HSE06 predicts that CsK3S2 (P-4m2) has a calculated band gap of 2.9 eV.

r²SCAN predicts that KSn4(PO4)3 (R3c) has a calculated band gap of 4.2 eV.

HSE06 predicts that CaTeO3 (Pnma) has a calculated band gap of 4.7 eV.

r2SCAN+U predicts that Li2Tl2NiF6 (R-3m) has a calculated band gap of 4.5 eV.

HSE06 predicts that Ba2AuBi (Fm-3m) (keeping the Ba2AuSb lattice) has a calculated band gap of 0.8 eV.

HSE06 predicts that Sc2S3 (C2/m) has a calculated band gap of 1.9 eV. When Sc2S3 (Fddd) is measured, the band gap is 2.8 eV.

r²SCAN gives Nb4BC2 (Cmcm) a calculated band gap of 0.0 eV.

r2SCAN+U+rVV10 predicts that K2LiTiBr6 (P21/c) has a calculated band gap of 1.7 eV.

r2SCAN+rVV10 gives NaAcCu2Sb2 (P-3m1) a calculated band gap of 0.0 eV.

HSE06+D3(BJ) predicts that InAlSe3 (C2/m) (external pressure of 6 GPa) has a calculated band gap of 0.9 eV.

HSE06 predicts that La2Te (I4/mmm) has a calculated band gap of 0.0 eV.

HSE06 predicts that BaSr2SbN (P4/mmm) has a calculated band gap of 0.4 eV.

DSH gives C6H3I3 (P212121) a calculated band gap of 5.2 eV.

r²SCAN predicts that CuCdAlSe3 (Cm) has a calculated band gap of 0.6 eV.

HSE06 gives a (101) film of Ru2PtAl3 (about 11 Å thick ({310} on the underlying cubic axes), with Ge for the outermost Al) a calculated band gap of 0.0 eV.

HSE06 gives a (11-20)-oriented Cs2PtF6 surface (P-3m1) (film thickness 6.2 Å) a calculated band gap of 4.9 eV.